DFT results

Task: estimate the r2SCAN result for ZrPd2O6 (space group P-31m).
Answer: unit cell volume (Z = 1) 102.0 Å³

Q: What does r2SCAN give for Mg2InGa4 (space group P1)?
A: The volume of the conventional unit cell (Z = 2) is 282.2 Å³.

Task: estimate the BLYP result for Na2Ga2GeS6 (space group Fdd2).
Answer: volume of the conventional unit cell (88 atoms) 2299 Å³

Q: What does PBE give for ThTc2 (space group R-3m)?
A: The unit cell volume (hexagonal axes) is 351.9 Å³, the number of atoms in the cell is 18 and the volume per atom is 19.55 Å³.

Q: What does rVV10 give for Ba2IBr3 (space group P-4m2)?
A: The conventional cell volume (6 atoms) is 243.5 Å³ and the volume per atom is 40.58 Å³.

Q: What does r2SCAN give for LiZrPtIn (space group P4/nmm)?
A: The unit cell volume is 147.7 Å³ and the number of atoms in the cell is 8.

Q: What does r2SCAN give for Fe3Al8 (space group C2/c)?
A: The cell volume V is 593.6 Å³ and the number of formula units Z is 4.

Q: What does HISS give for NiAu2Ag (space group Cm)?
A: The volume of the conventional unit cell is 252.7 Å³ and the number of formula units Z is 4.

Q: What does r2SCAN give for PaCo2Si2 (space group I4/mmm)?
A: The cell volume V is 144.6 Å³ and the number of atoms in the cell is 10.

Q: What does PBEsol give for ZrFe2Sn (space group Fm-3m)?
A: The unit-cell volume (16 atoms) is 233.9 Å³.

Task: estimate the LDA result for 2H-WSe2 (space group P63/mmc).
Answer: cell volume V 117.7 Å³, number of formula units Z 2 and volume per atom 19.62 Å³

Q: What does r2SCAN give for AgNiO2 (space group C2/m)?
A: The volume of the unit cell is 281.3 Å³ and the number of formula units Z is 6.

Q: What does r²SCAN+rVV10 give for Mn5Be2CN (space group Pmm2)?
A: The unit-cell volume is 102.3 Å³, the number of atoms in the cell is 9 and the volume per atom is 11.37 Å³.

Q: What does rSCAN give for RbAgTe (space group P-6m2)?
A: The unit cell volume (Z = 1) is 104.4 Å³.

Task: estimate the r2SCAN result for Sc5Ni2Sb (space group I4/mcm).
Answer: volume of the unit cell 634.2 Å³, number of formula units Z 4 and volume per atom 19.82 Å³

Task: estimate the optB88-vdW result for wurtzite indium nitride (space group P63mc).
Answer: cell volume V (4 atoms) 65.25 Å³

Task: estimate the r2SCAN result for MnTiN2 (space group Pna21).
Answer: volume of the unit cell 195.5 Å³ and number of atoms in the cell 16

Task: estimate the r2SCAN result for Y15CrAu16 (space group Fm-3m).
Answer: unit-cell volume (128 atoms) 2909 Å³

Task: estimate the PET-OMat-S+D3(BJ) (machine-learned potential) result for Na3LiCu4S4 (space group C2/m).
Answer: unit-cell volume 383.1 Å³, number of formula units Z 2 and volume per atom 15.96 Å³

Task: estimate the PBE result for wolframite-type zinc tungstate.
Answer: unit cell volume (Z = 2) 136.7 Å³

Q: What does r2SCAN give for RbMgInO3 (space group Cmcm)?
A: The volume of the unit cell (Z = 4) is 352.8 Å³.

Task: estimate the r2SCAN result for Th2CH3 (space group P-3m1).
Answer: unit cell volume (Z = 1) 78.42 Å³ and volume per atom 13.07 Å³

Task: estimate the PBEsol result for MgCdHgSe3 (space group Imm2).
Answer: unit cell volume (Z = 2) 332.1 Å³ and volume per atom 27.67 Å³

Task: estimate the PET-MAD-S 1.6 (machine-learned potential) result for Mg2ZnO3 (space group Immm).
Answer: conventional cell volume 113.2 Å³ and number of atoms in the cell 12

Q: What does HSE06+D3 give for CuCdGaS3 (space group Cm)?
A: The unit cell volume is 241.6 Å³ and the number of formula units Z is 2.

Q: What does PBEsol give for SrAl2TiO6 (space group I-42m)?
A: The unit-cell volume (Z = 2) is 198.2 Å³ and the volume per atom is 9.912 Å³.

Task: estimate the r²SCAN+SOC result for Lu4ZrAg5 (space group P4/mmm).
Answer: volume of the conventional unit cell (10 atoms) 216.4 Å³

Q: What does PET-OMat-S (machine-learned potential) give for La2MgZnN (space group P4/mmm)?
A: The unit cell volume (5 atoms) is 114.0 Å³ and the volume per atom is 22.80 Å³.

Q: What does PBE give for lithium gallium selenide (LiGaSe2) (space group I-42d)?
A: The cell volume V is 387.3 Å³ and the number of atoms in the cell is 16.

Task: estimate the r²SCAN+U result for K3Cu2ZnF9 (space group C2).
Answer: cell volume V (Z = 2) 396.9 Å³

Q: What does LDA give for MgGeS2 (space group P63mc)?
A: The unit cell volume is 171.0 Å³ and the number of formula units Z is 2.

Task: estimate the r2SCAN result for UScB4 (space group P6/mmm).
Answer: unit cell volume (6 atoms) 63.54 Å³